First-principles data

We ran r2SCAN+U on tetragonal tungstia (space group P41212) and found that its magnetic moment is 0.00 μB per formula unit.
When tetragonal BiW5Ti2K (space group P4/nmm) is calculated with r2SCAN+rVV10, the magnetic moment per formula unit is 0.00 μB.
We ran r2SCAN on cubic SrCsH3 (space group Pm-3m) and found that its total spin moment is 0.00 μB/formula unit.
We ran r2SCAN on trigonal RuTiZrSr3O9 (space group P3m1) (remark: another spin order may be lower) and found that its magnetic moment is 2.00 μB/formula unit.
We ran r2SCAN on tetragonal Cu2TlCsSe2 (space group P4mm) and found that its magnetic moment is 0.00 μB/formula unit.
We ran r2SCAN on tetragonal Th3Mn2N6 (space group I4/mmm) and found that its net magnetic moment is 0.00 μB/formula unit.
We ran r2SCAN on hexagonal Pt2Yb (space group P6/mmm) and found that its magnetic moment is 0.26 μB/formula unit.
We ran r2SCAN+rVV10 on SrIn2Se2S2 (space group Cccm) and found that its net moment m per formula unit is 0.00 Bohr magnetons.
When orthorhombic RuAu3F7 (space group Imm2) is calculated with PBEsol (remark: another spin order may be lower), the magnetic moment per formula unit is 2.46 μB.
We ran HSEsol on hexagonal BeNaSb (space group P63/mmc) and found that its total magnetic moment is 0.00 μB per formula unit.
When tetragonal CuUBa2O6 (space group I4/mmm) is calculated with HSE06 (remark: other calculations of this phase find no net moment), the total spin moment per formula unit is 1.0 μB.
We ran r2SCANh on tetragonal Cu23BiAgAs7S32 (space group P-42m) and found that its net moment per formula unit is 0.00 μB.